First-principles data

| Crystal | Space group | System | Functional | Result | observed |
|---|---|---|---|---|---|
| Rh6Zn5Sn | Cmmm | - | hybrid DFT (HSE06) | calculated VBM–CBM gap 0.00 eV | - |
| orthorhombic Y₅CoBi₂ | Pnma, no. 62 | - | r2SCAN+rVV10 | size of the spin moment per cobalt atom with spin-orbit interaction included 1.10 μB; net spin moment with SOC 0.34 μB per formula unit | - |
| (110) orthorhombic LaNiSn₂ surface | Cmcm, no. 63 | spin-restricted | DFT (r2SCAN) | E_surf 0.95 J m-2 | - |
| orthorhombic CdSnSCl₂ | Cmcm, no. 63 | - | r2SCAN+rVV10 | modulus of elasticity in shear 15.9 GPa; modulus of elasticity in tension 40.6 GPa; Poisson coefficient 0.28; density 4.50 g/cm^3; modulus of hydrostatic compression 27.9 GPa; universal anisotropy index A^U 0.94 | CdSnSCl2 (orthorhombic): density = 4.491 g/cm³ (calculated from X-ray cell) |
| rhombohedral K₃Ce₃PaSe₈ | R3̄m, no. 166 | - | r2SCAN+rVV10 | average electron effective mass 24.00 m₀ | - |
| tetragonal ThBC | P4₁22, no. 91 | - | r2SCAN+rVV10 | density 9.37 g/cm^3; ΔE vs. competing phases -23 meV atom⁻¹; cohesive energy Ec 7.38 eV/atom; DOS at EF 0.33 per eV per atom | density = 9.47 g/cm³ (from unit cell) |
| Fm-3m Ar(100) on P4/nmm PbClF(001) | - | - | r2SCAN+rVV10 | ideal work of separation (W_sep) 0.10 J m-2; minimum interfacial distance 3.70 Å; interface dipole (ID) -0.10 eV | - |
| tetragonal CsMn₂P₂ | I4/mmm, no. 139 | - | DFT (r2SCAN) | calculated VBM–CBM gap 0.00 eV | - |
| Pnna BiNbO4(010) on Pmc21 AlGaN2(100) [wurtzite (11-20)] | - | - | r2SCAN+rVV10 | ideal work of separation (W_sep) 1.66 J m-2; minimum interfacial distance 1.90 Å; interface dipole (ID) -2.66 eV | - |
| V2RuPt2 | C2/m | - | r2SCAN+SOC | magnetocrystalline anisotropy constant 0.65 MJ/m³; magnetocrystalline energy 0.14 meV per magnetic atom | - |
| tetragonal Li₂CaF₄ | I422, no. 97 | - | hybrid DFT (HSE06) | calculated minimum direct energy gap 9.91 eV | - |
| R-3m YOF(0001) on P63/mmc MoS2(0001) | - | - | r2SCAN+rVV10 | ideal work of separation (W_sep) 0.274 J m-2; minimum interfacial distance 3.00 Å; interface dipole (ID) -0.0207 eV | - |